Calculated properties

r²SCAN gives Au4SiBi (space group Cmcm) an energy above the convex hull of 72 meV atom⁻¹, an energy of cohesion of 3.38 eV atom⁻¹, a DOS at the Fermi level of 0.30 per eV per atom, a Sommerfeld parameter γ from the bare DOS at EF of 4.26 mJ/(mol K²), a ρ of 13.47 g/cm3 and an energy of formation including the spin-orbit interaction of 0.066 eV atom⁻¹.
r²SCAN gives Zr3Cu4Al2 (space group C2/m) an energy above the convex hull of 79 meV atom⁻¹, an energy of cohesion of 4.72 eV atom⁻¹, a DOS at the Fermi level of 0.70 per eV per atom, a Sommerfeld parameter γ from the bare DOS at EF of 14.85 mJ/(mol K²) and a ρ of 6.53 g/cm3.
r²SCAN gives Ir2AgSn4 (space group R-3m) an energy above the convex hull of 67 meV atom⁻¹, an energy of cohesion of 4.50 eV atom⁻¹, a DOS at the Fermi level of 0.40 per eV per atom, a Sommerfeld parameter γ from the bare DOS at EF of 6.58 mJ/(mol K²), a ρ of 10.66 g/cm3 and an energy of formation including the spin-orbit interaction of -0.177 eV atom⁻¹.
r²SCAN gives Mg2Pd2In (space group P4/mbm) an energy above the convex hull of 34 meV atom⁻¹, an energy of cohesion of 3.39 eV atom⁻¹, a DOS at the Fermi level of 0.38 per eV per atom, a Sommerfeld parameter γ from the bare DOS at EF of 4.50 mJ/(mol K²) and a ρ of 7.00 g/cm3.
r²SCAN predicts that La2Al3Ge (space group Pmm2) has an energy above the convex hull of 2 meV atom⁻¹, an energy of cohesion of 4.42 eV atom⁻¹, a DOS at the Fermi level of 0.38 per eV per atom, a Sommerfeld parameter γ from the bare DOS at EF of 5.40 mJ/(mol K²) and a ρ of 4.85 g/cm3.
r²SCAN gives VRuAs (space group Pnma) an energy above the convex hull of 18 meV atom⁻¹, an energy of cohesion of 5.06 eV atom⁻¹, a DOS at the Fermi level of 0.14 per eV per atom, a Sommerfeld parameter γ from the bare DOS at EF of 1.02 mJ/(mol K²) and a ρ of 8.60 g/cm3.
r2SCAN+rVV10 predicts that Y8GeTe3Se3 (space group R-3m) has an energy above the convex hull of 64 meV atom⁻¹, an energy of cohesion of 5.23 eV atom⁻¹, a DOS at the Fermi level of 0.45 per eV per atom, a Sommerfeld parameter γ from the bare DOS at EF of 16.1 mJ/(mol K²), a ρ of 5.64 g/cm3 and an energy of formation including the spin-orbit interaction of -1.594 eV atom⁻¹.
r²SCAN predicts that Ba3In2PaO9 (space group P-3m1) has an energy above the convex hull of 44 meV atom⁻¹, an energy of cohesion of 5.62 eV atom⁻¹, a DOS at the Fermi level of 0.33 per eV per atom, a Sommerfeld parameter γ from the bare DOS at EF of 11.9 mJ/(mol K²), a ρ of 7.16 g/cm3 and an energy of formation including the spin-orbit interaction of -2.777 eV atom⁻¹.
As measured, FeB (Pnma) has a Sommerfeld coefficient of 10.33 mJ/(mol K²) and a density of 6.75 g/cm³. r²SCAN predicts that beta-FeB (space group Pnma) has an energy above the convex hull of 20 meV atom⁻¹, a DOS at the Fermi level of 0.42 per eV per atom, a Sommerfeld parameter γ from the bare DOS at EF of 1.98 mJ/(mol K²) and a ρ of 6.81 g/cm3.
r²SCAN gives PtCu2Ga2 (space group C2/m) an energy above the convex hull of 71 meV atom⁻¹, an energy of cohesion of 4.14 eV atom⁻¹, a DOS at the Fermi level of 0.26 per eV per atom, a Sommerfeld parameter γ from the bare DOS at EF of 3.10 mJ/(mol K²), a ρ of 11.34 g/cm3 and an energy of formation including the spin-orbit interaction of -0.296 eV atom⁻¹.
r²SCAN predicts that Tb2Ru3Ge5 (space group Ibam) has an energy above the convex hull of 0.0 meV atom⁻¹, a DOS at the Fermi level of 0.14 per eV per atom, a Sommerfeld parameter γ from the bare DOS at EF of 3.4 mJ/(mol K²) and a ρ of 9.32 g/cm3.
r²SCAN gives Ta6MnGa2 (space group P-62m) an energy above the convex hull of 60 meV atom⁻¹, an energy of cohesion of 6.47 eV atom⁻¹, a DOS at the Fermi level of 0.51 per eV per atom, a Sommerfeld parameter γ from the bare DOS at EF of 10.89 mJ/(mol K²), a ρ of 14.3 g/cm3 and an energy of formation including the spin-orbit interaction of -0.185 eV atom⁻¹.
r²SCAN gives Li2Ce2Ge3 (space group Cmcm) an energy above the convex hull of 0.0 meV atom⁻¹, an energy of cohesion of 4.00 eV atom⁻¹, a DOS at the Fermi level of 0.32 per eV per atom, a Sommerfeld parameter γ from the bare DOS at EF of 5.25 mJ/(mol K²) and a ρ of 5.79 g/cm3.
r²SCAN gives CoNi2Pt (space group I4/mmm) an energy above the convex hull of 34 meV atom⁻¹, an energy of cohesion of 5.00 eV atom⁻¹, a DOS at the Fermi level of 1.05 per eV per atom, a Sommerfeld parameter γ from the bare DOS at EF of 9.88 mJ/(mol K²), a ρ of 12.91 g/cm3 and an energy of formation including the spin-orbit interaction of -0.068 eV atom⁻¹.
r2SCAN+rVV10 gives Ba5Sb5As2 (space group C2/m) an energy above the convex hull of 113 meV atom⁻¹, an energy of cohesion of 3.61 eV atom⁻¹, a DOS at the Fermi level of 0.39 per eV per atom, a Sommerfeld parameter γ from the bare DOS at EF of 11.0 mJ/(mol K²), a ρ of 5.67 g/cm3 and an energy of formation including the spin-orbit interaction of -1.007 eV atom⁻¹.
r²SCAN gives CrCo4Ni (space group P4/mmm) an energy above the convex hull of 148 meV atom⁻¹, an energy of cohesion of 4.37 eV atom⁻¹, a DOS at the Fermi level of 0.90 per eV per atom, a Sommerfeld parameter γ from the bare DOS at EF of 12.66 mJ/(mol K²) and a ρ of 8.88 g/cm3.
r2SCAN+rVV10 predicts that Th2AsI2 (space group P-3m1) has an energy above the convex hull of 0.0 meV atom⁻¹, an energy of cohesion of 5.15 eV atom⁻¹, a DOS at the Fermi level of 0.44 per eV per atom, a Sommerfeld parameter γ from the bare DOS at EF of 5.15 mJ/(mol K²), a ρ of 7.76 g/cm3 and an energy of formation including the spin-orbit interaction of -1.408 eV atom⁻¹.
r²SCAN gives La4Sn2P (space group C2/m) an energy above the convex hull of 74 meV atom⁻¹, an energy of cohesion of 4.74 eV atom⁻¹, a DOS at the Fermi level of 0.67 per eV per atom, a Sommerfeld parameter γ from the bare DOS at EF of 11.06 mJ/(mol K²), a ρ of 6.13 g/cm3 and an energy of formation including the spin-orbit interaction of -1.083 eV atom⁻¹.
r²SCAN predicts that MgNi2IrB (space group P4/mmm) has an energy above the convex hull of 56 meV atom⁻¹, an energy of cohesion of 5.20 eV atom⁻¹, a DOS at the Fermi level of 0.10 per eV per atom, a Sommerfeld parameter γ from the bare DOS at EF of 1.20 mJ/(mol K²), a ρ of 9.51 g/cm3 and an energy of formation including the spin-orbit interaction of -0.322 eV atom⁻¹.
r²SCAN predicts that La2MgZn4Si3 (space group P-4m2) has an energy above the convex hull of 66 meV atom⁻¹, an energy of cohesion of 3.40 eV atom⁻¹, a DOS at the Fermi level of 0.21 per eV per atom, a Sommerfeld parameter γ from the bare DOS at EF of 5.0 mJ/(mol K²) and a ρ of 5.60 g/cm3.
r²SCAN predicts that Y3ZrP4 (space group Cmmm) has an energy above the convex hull of 12 meV atom⁻¹, an energy of cohesion of 5.73 eV atom⁻¹, a DOS at the Fermi level of 0.21 per eV per atom, a Sommerfeld parameter γ from the bare DOS at EF of 3.84 mJ/(mol K²) and a ρ of 4.64 g/cm3.
r²SCAN predicts that Mg6PtZn (space group I4/mmm) has an energy above the convex hull of 65 meV atom⁻¹, an energy of cohesion of 2.45 eV atom⁻¹, a DOS at the Fermi level of 0.28 per eV per atom, a Sommerfeld parameter γ from the bare DOS at EF of 5.36 mJ/(mol K²), a ρ of 4.42 g/cm3 and an energy of formation including the spin-orbit interaction of -0.266 eV atom⁻¹.
r²SCAN gives ZrZnGe (space group Pnma) an energy above the convex hull of 24 meV atom⁻¹, an energy of cohesion of 4.26 eV atom⁻¹, a DOS at the Fermi level of 0.13 per eV per atom, a Sommerfeld parameter γ from the bare DOS at EF of 0.93 mJ/(mol K²) and a ρ of 7.43 g/cm3.
r²SCAN predicts that MgGa4Al3 (space group Pmma) has an energy above the convex hull of 115 meV atom⁻¹, an energy of cohesion of 2.93 eV atom⁻¹, a DOS at the Fermi level of 0.35 per eV per atom, a Sommerfeld parameter γ from the bare DOS at EF of 6.56 mJ/(mol K²) and a ρ of 4.67 g/cm3.
r²SCAN gives CeAm4N5 (space group R-3m) an energy above the convex hull of 0.0 meV atom⁻¹, an energy of cohesion of 5.09 eV atom⁻¹, a DOS at the Fermi level of 0.92 per eV per atom, a Sommerfeld parameter γ from the bare DOS at EF of 21.6 mJ/(mol K²), a ρ of 12.37 g/cm3 and an energy of formation including the spin-orbit interaction of -1.468 eV atom⁻¹.
r2SCAN+rVV10 predicts that Ga2BiAs (space group I-42d) has an energy above the convex hull of 33 meV atom⁻¹, an energy of cohesion of 3.10 eV atom⁻¹, a DOS at the Fermi level of 0.001 per eV per atom, a Sommerfeld parameter γ from the bare DOS at EF of 0.012 mJ/(mol K²), a ρ of 6.60 g/cm3 and an energy of formation including the spin-orbit interaction of -0.170 eV atom⁻¹.
r²SCAN predicts that FeNi8Ge2 (space group Immm) has an energy above the convex hull of 72 meV atom⁻¹, an energy of cohesion of 4.65 eV atom⁻¹, a DOS at the Fermi level of 0.69 per eV per atom, a Sommerfeld parameter γ from the bare DOS at EF of 17.9 mJ/(mol K²) and a ρ of 8.80 g/cm3.
r²SCAN predicts that Hf4GeP7 (space group Pm) has an energy above the convex hull of 46 meV atom⁻¹, an energy of cohesion of 5.38 eV atom⁻¹, a DOS at the Fermi level of 0.15 per eV per atom, a Sommerfeld parameter γ from the bare DOS at EF of 4.2 mJ/(mol K²), a ρ of 8.36 g/cm3 and an energy of formation including the spin-orbit interaction of -0.955 eV atom⁻¹.
r²SCAN predicts that Ca2Au3Al4Ge2 (space group Cmmm) has an energy above the convex hull of 0.0 meV atom⁻¹, an energy of cohesion of 3.96 eV atom⁻¹, a DOS at the Fermi level of 0.30 per eV per atom, a Sommerfeld parameter γ from the bare DOS at EF of 7.7 mJ/(mol K²), a ρ of 6.93 g/cm3 and an energy of formation including the spin-orbit interaction of -0.664 eV atom⁻¹.
r²SCAN predicts that CoNi6Zn3 (space group P21/m) has an energy above the convex hull of 60 meV atom⁻¹, an energy of cohesion of 3.80 eV atom⁻¹, a DOS at the Fermi level of 0.69 per eV per atom, a Sommerfeld parameter γ from the bare DOS at EF of 16.3 mJ/(mol K²) and a ρ of 9.01 g/cm3.
r²SCAN predicts that CaYCu4 (space group Imm2) has an energy above the convex hull of 22 meV atom⁻¹, an energy of cohesion of 3.79 eV atom⁻¹, a DOS at the Fermi level of 0.52 per eV per atom, a Sommerfeld parameter γ from the bare DOS at EF of 7.38 mJ/(mol K²) and a ρ of 5.92 g/cm3.
r²SCAN predicts that La2CuZn3Ge4 (space group P-4m2) has an energy above the convex hull of 22 meV atom⁻¹, an energy of cohesion of 3.70 eV atom⁻¹, a DOS at the Fermi level of 0.21 per eV per atom, a Sommerfeld parameter γ from the bare DOS at EF of 5.0 mJ/(mol K²) and a ρ of 7.11 g/cm3.